First-principles data

Within r2SCAN meta-GGA, Cu3FeS4 in P-43m is found to have a J$_{s}$ of 0.23 T and a DOS spin polarization at E$_{F}$ of 98 %.